Simulation summary

YRh6Si4 (P-6m2, hexagonal) by DFT-r2SCAN -> absorption of a small sphere in water (400 to 700 nm) 14 μm²/μm³, absorption of a small sphere in water (700 to 1350 nm) 4.3 μm²/μm³
Na6FeS4 (P63mc, hexagonal) by DFT-r2SCAN -> electron density of states mass 8.9 m_e, effective density of conduction states at 300 K 6.6e+20 per cm³, distance to the next conduction band of its spin 0.01 eV, distance to the conduction bottom of the other spin 0.00 eV, hole mass 13 m_e, hole density of states mass 9.2 m_e
YAuIn5 (P4/mmm) by DFT-r2SCAN -> width of hyperbolic range 0.00 eV, mean interband ε2 from 800 to 2500 nm 49
Hf2ZrNi (P4/mmm, tetragonal) by DFT-PBEsol -> lowest optical phonon at the zone centre (negative if imaginary) 82.11 cm⁻¹, resistivity from phonons at 300 K (in the basal plane) 34.57 μΩ cm, resistivity from phonons at 300 K (along c) 34.58 μΩ cm, electrons' mean free path at 300 K 3.770 nm
CdSiTe3 (C2/m, monoclinic) by r2SCAN+rVV10 -> theoretical band gap 0.26 eV
Pd12O6BrCl11 (C2) by DFT-r2SCAN -> volume 20.1 Å³ per atom
HfFeAl (Amm2, orthorhombic) by PBEsol+DMFT at 600 K with a fixed double counting -> magnetic ions' share of the states at the poorer edge of the gap by DMFT, taken as 0 if there is no gap or a wide band sets it 0.00 %
NaAg3Bi2Ni4V6O24 (110) (I212121, orthorhombic) by r2SCAN+U -> surface energy 0.80 J/m²
GeSbTe3 (R-3, rhombohedral), electrons in the conduction band by HSE06 + spin-orbit coupling -> Seebeck coefficient at 900 K (doping 1e+18 per cm³) -144 μV/K, Seebeck coefficient at 900 K (doping 1e+19 per cm³) -245 μV/K, Seebeck coefficient at 900 K (doping 1e+20 per cm³) -190 μV/K
4H-SiC (P63mc), V on C's site, site 2a at 0 0 0.19 by DD-RSH-CAM -> zero phonon line (electron capture at charge +2) 2.00 eV, relaxation energy (electron capture at charge +2) 0.37 eV, mean phonon energy (electron capture at charge +2) 68 meV, lower bound on the Huang Rhys factor (electron capture at charge +2) 5.4, classical barrier to nonradiative capture (electron capture at charge +2) 1.80 eV, emission peak if radiative (electron capture at charge +2) 1.63 eV
AgAl2O(BO3)2 (C2) by DFT-r2SCAN -> mean Bader charge (Ag) 1.11 e, mean Bader charge (Al) 2.58 e, mean Bader charge (B) 2.43 e, mean Bader charge (O) -1.59 e
cubic YbHg(110) on tetragonal InGaSb2(112) [zincblende (110)] by r2SCAN+rVV10 -> shortest distance across 2.88 Å, interface dipole -1.03 eV
rock-salt SnTe (Fm-3m) by DFT-HSE06 -> theoretical least direct gap 0.24 eV [observed: band gap = 0.18 eV (NaCl type, at L)]
ZrCuSiP (P4/nmm, tetragonal) by DFT-r2SCAN -> volume 15.2 Å³ per atom
YCu6O8 (Fm-3m) by DFT-r2SCAN -> net moment 0.06 μB per atom
ScAgSn (P63mc) by DFT-r2SCAN -> absorption of a small sphere in water (400 to 700 nm) 13 μm²/μm³, absorption of a small sphere in water (700 to 1350 nm) 3.0 μm²/μm³